r2SCAN+rVV10 predicts that MoO2(001) [P4_2/mnm] on top of NbC(100) [Fm-3m] has a work of separation of 1.53 J/m², a shortest distance across of 2.03 Å and a contact potential of 0.865 eV.
r2SCAN+rVV10 gives Hf2S(0001) [P6_3/mmc] on top of Yb(111) [Fm-3m] a work of separation of 3.18 J/m² and a shortest distance across of 2.60 Å.
r2SCAN+rVV10 predicts that NbC(100) [Fm-3m] on top of InGaP2(112) [P-4m2] [zincblende (110)] (remark: this method failed a lab check: work of separation) has a work of separation of 0.87 J/m².
r2SCAN+rVV10 gives I4/mmm WSi2(001) on Fm-3m Cs2PtCl6(100) (remark: this method failed a lab check: work of separation) a work of separation of 0.31 J/m².
r2SCAN+rVV10 predicts that CdSe(110) [F-43m] on top of GeO2(110) [P4_2/mnm] has a work of separation of 0.924 J/m², a shortest distance across of 2.24 Å and an interface dipole of -1.04 eV.
r2SCAN+rVV10 gives Pnma SrZrO3(101) on I4/mmm XeF2(101) a work of separation of 0.795 J/m², a shortest distance across of 2.04 Å and an interface dipole of -1.78 eV.
r2SCAN+rVV10 predicts that YNi2(100) [Fd-3m] on top of Sr3BiN(100) [Pm-3m], coincidence cell 2 (remark: this method failed a lab check: work of separation) has a work of separation of 1.76 J/m².
r2SCAN+rVV10 predicts that ZrIr3(100) [Pm-3m] on top of PbZrO3(100) [Pbam] (remark: this method failed a lab check: work of separation) has a work of separation of 1.35 J/m².